DFT results

Ba$_{2}$La$_{2}$CoTe$_{2}$O$_{12}$ [R$\bar{3}$] by r2SCAN+U => avg. on-site spring constant k of Ba 100 N/m, avg. on-site spring constant k of La 176 N/m, avg. on-site spring constant k of Co 155 N/m, avg. on-site spring constant k of Te 739 N/m, avg. on-site spring constant k of O 191 N/m
Y$_{3}$CuGe$_{2}$ [Pnma] by r2SCAN => calculated band-gap energy 0.0 eV
NbHBr6 [P-1] by r2SCAN+rVV10 => cell volume per atom 28 Å³/atom
Ba$_{3}$InO [Pm$\bar{3}$m] by BEEF-vdW (remark: without LO-TO splitting) => highest optical phonon frequency at Γ 147 cm^-1
Fr$_{2}$AgScBr$_{6}$ [Fm$\bar{3}$m] by r2SCAN+rVV10 => modulus of rigidity (G) 12.5 GPa, Young's modulus 32.8 GPa, Poisson ratio 0.31, density 5.44 g/cm³, bulk modulus 29.6 GPa, universal elastic anisotropy index 0.01
BaZnOSe [Cmcm] by r2SCAN => static k value 19
KNO$_{3}$ phase IV by r2SCAN => mean K Bader volume 19.3 Å^3, mean N Bader volume 6.1 Å^3, mean O Bader volume 15.6 Å^3
SrCu$_{2}$Al [R3m] by r2SCAN => size of the Al NMR quadrupolar coupling C$_{Q}$ 8.71 MHz, highest nuclear quadrupole resonance frequency of aluminum 2.61 MHz